DFT results

Ag<sub>3</sub>RhSc<sub>4</sub> (P4/mmm, tetragonal)
functional: DFT (r2SCAN)
electric field gradient V<sub>zz</sub> at Rh: -0.76 ×10²¹ V/m²
asymmetry parameter of the electric field gradient at Rh: 0.00

As<sub>2</sub>Hf<sub>3</sub>Zr<sub>2</sub> (C2/m, monoclinic)
functional: DFT (r2SCAN)
calculated electronic band gap E<sub>g</sub> with SOC included: 0.00 eV

AgScSe<sub>2</sub> (P-42<sub>1</sub>m, tetragonal)
functional: hybrid DFT (HSE06)
calculated band gap: 1.41 eV

CuPd<sub>2</sub>Zn (P4/mmm, tetragonal)
functional: DFT (r2SCAN)
⟨V<sub>Bader</sub>⟩(Pd): 16.1 Å³
⟨V<sub>Bader</sub>⟩(Cu): 11.1 Å³
⟨V<sub>Bader</sub>⟩(Zn): 10.8 Å³

In(001)/BaHCl(001) Schottky contact
functional: r2SCAN+rVV10 with HSE06 band edges
remark: this method failed a lab check: a barrier's change between two metals on one substrate
Schottky barrier to the conduction band: 1.87 eV
Schottky barrier to the valence band: 2.56 eV

cubic SrF2 (Fm-3m)
functional: DFT (r2SCAN)
rms atomic displacement of strontium per Cartesian direction at 0 K: 0.039 Å
rms atomic displacement of fluorine per Cartesian direction at 0 K: 0.063 Å

CoScSi (Pnma, orthorhombic)
functional: DFT (r2SCAN)
mean Sc on-site force constant: 143 N/m
mean Co on-site force constant: 160 N/m
mean Si on-site force constant: 186 N/m

NiO<sub>4</sub>W (P2/c, monoclinic)
functional: r2SCAN+U+rVV10
calculated density: 7.99 g/cc
E<sub>compound</sub> − E<sub>competing</sub> phases: -73 meV/atom

CrNpO<sub>6</sub>Sr<sub>2</sub> (P-1, triclinic)
functional: r2SCAN+U
⟨V<sub>Bader</sub>⟩(Sr): 16.4 Å³
⟨V<sub>Bader</sub>⟩(Cr): 7.7 Å³
⟨V<sub>Bader</sub>⟩(Np): 14.4 Å³
⟨V<sub>Bader</sub>⟩(O): 13.3 Å³

In<sub>2</sub>SSe<sub>2</sub> (C2/m, monoclinic), calculated at 600 K
functional: r2SCAN+rVV10
heat-carrier mean free path (median): 15 nm
median v<sub>g</sub> of heat-carrying phonons: 1.7 km/s
κ-weighted median phonon relaxation time: 7.4 ps

AlPS<sub>2</sub> (P2/c, monoclinic)
functional: DFT-PBEsol
average distance from the P site to its 2 nearest neighbors: 2.374 Å

TiRh2Ir (P4/mmm)
functional: DFT (r2SCAN)
ε″ (interband, 0.5 eV): 38
ε″ (interband, 0.75 eV): 36
ε″ (interband, 1 eV): 42
ε″ (interband, 1.25 eV): 45
ε″ (interband, 1.5 eV): 33
ε″ (interband, 2 eV): 44

Ag<sub>2</sub>HgSiTe<sub>4</sub> (I-42m, tetragonal)
functional: r2SCAN+rVV10 shifted to the HSE06 gap
calculated energy difference ΔE (absorption onset minus band gap): 0.04 eV
photon energy at which the direct absorption coefficient reaches 10 μm⁻¹: 1.67 eV
α<sub>dir</sub>(589 nm): 21 per μm
ideal solar cell efficiency for a 0.5 μm thick absorber with direct absorption only: 21.4 %

ordered Ga<sub>0.25</sub>Al<sub>0.75</sub>As (P-43m, cubic), temperature: 300
functional: Boltzmann equation in PET-MAD, on a structure that the potential relaxed and DFT didn't
mean lattice thermal conductivity κ<sub>L</sub> at 300 K (BTE, machine learning potential): 44.16 W/(m·K)
largest eigenvalue of the κ<sub>l</sub> tensor at 300 K (MLIP + BTE): 44.16 W/(m·K)
lowest directional lattice thermal conductivity at 300 K from the Boltzmann transport equation with a machine-learning interatomic potential: 44.16 W/(m·K)
κ<sub>L</sub> anisotropy (max/min) at 300 K from the phonon BTE with an ML potential: 1.00
directionally averaged lattice thermal conductivity κ<sub>L</sub> of the isotopically pure crystal at 300 K from the phonon BTE with an ML potential: 44.81 W/(m·K)
average phonon linewidth-to-frequency ratio at 300 K from the Boltzmann transport equation with a machine-learned interatomic potential: 0.40 %

PbSe (P6<sub>3</sub>/mmc, hexagonal)
functional: DFT (LDA)
remark: doubtful: it includes the strain energy of another functional's geometry
enthalpy of formation: -0.42 eV atom⁻¹
lab value: PbSe (Fm-3m): formation enthalpy = -102.9 kJ/mol (298 K)

Ce<sub>2</sub>O<sub>2</sub>S (P-3m1, trigonal)
functional: DFT (r2SCAN)
on-site magnetic moment m_Ce: 0.91 Bohr magnetons

CrO<sub>8</sub>Ta<sub>2</sub>Zn<sub>2</sub> (P-1, triclinic)
functional: r2SCAN+U
average volume per atom: 11.5 Å^3/atom

Na3YU2Te6 (C2/m)
functional: r2SCAN+rVV10
number of electrons in occupied 5p states per Te atom: 4.7
VBM-referenced center of mass of the occupied Te 5p partial DOS: -2.77 eV

Ga<sub>3</sub>La<sub>2</sub>Rh<sub>4</sub>Sc (P-4m2, tetragonal)
functional: DFT (r2SCAN)
number of electrons in occupied 4d states per Rh atom: 8.4
Rh 4d-band center vs. E<sub>F</sub> (occupied states): -2.50 eV
number of electrons in occupied 4s states per Ga atom: 1.2
Ga 4s-band center vs. E<sub>F</sub> (occupied states): -6.87 eV
number of electrons in occupied 4p states per Ga atom: 2.1
Ga 4p-band center vs. E<sub>F</sub> (occupied states): -2.73 eV

FeCuAl (P4/nmm)
functional: DFT (r2SCAN)
calculated density: 6.57 g/cc

AgAl<sub>5</sub>La (P4/mmm, tetragonal)
functional: DFT (r2SCAN)
unscreened Drude plasma frequency ħω_p: 5.26 eV
minimum Drude plasma frequency over polarization directions: 4.02 eV
position of the lowest plasmon resonance: 13.84 eV
solar absorptivity of the opaque material: 35 %
daylight transmittance of a 10 nm film: 14 %
hyperbolic window width: 0.00 eV

KF·2H<sub>2</sub>O (Pmc2<sub>1</sub>, orthorhombic), F vacancy
functional: DD-RSH-CAM
transition level ε(-1/+1) measured from the VBM: 9.00 eV
transition level ε(-1/+1) measured down from the CBM: 2.60 eV

ordered Hg<sub>0.5</sub>Zn<sub>0.5</sub>Se<sub>0.5</sub>S<sub>0.5</sub> (Cc, monoclinic)
functional: hybrid DFT (HSE06)
minimum optical phonon frequency ω<sub>min</sub> at the Γ point (imaginary modes negative): 37.11 cm^-1

CsCeMnTe3 (Cmcm)
functional: r2SCAN+rVV10
enthalpy of formation: -1.33 eV atom⁻¹